triclinic KLi2MnBr6 (P-1) | r2SCAN+U+rVV10 shifted to the HSE06 gap | refractive index n at 19° from [010] (λ = 589 nm): 1.80 | n(589 nm) at 56° from c: 1.74 | n(589 nm) at 52° from c: 1.97